Compound; Symmetry; System; Method; Result; experiment
tetragonal Pt3CaB; P4mm; oxygen-on-boron substitution (OB), substituted fraction x = 1/8; r2SCAN; "lattice constant c 4.874 angstrom; relative change in volume per atom -0.367 %"; -
rhombohedral InB4NAs4; R3m; (10-10) in-plane biaxial strain of -1.2%; r2SCAN; "lattice constant c 41.66 angstrom; D_calc 5.631 g cm⁻³; nearest-neighbor distance averaged over all atoms 1.958 angstrom; shortest B–neighbor distance in the first coordination shell 1.534 angstrom; distance from boron to the furthest atom in its first coordination sphere 2.085 angstrom; strain along the (10-10) plane normal 0.450 %"; -
tetragonal Cu4As; I4/m; -2.4% strain applied along the [110] axis; r2SCAN; "lattice constant c 3.733 angstrom; D_calc 8.773 g cm⁻³; nearest-neighbor distance averaged over all atoms 2.514 angstrom; shortest As–neighbor distance in the first coordination shell 2.513 angstrom; distance from arsenic to the furthest atom in its first coordination sphere 2.671 angstrom; strain averaged over the two transverse directions 1.038 %"; -
NaInO2; R-3m; -; PBEsol; lattice constant c 16.394 angstrom; a = 3.235, c = 16.35 Å (CsCl2I type)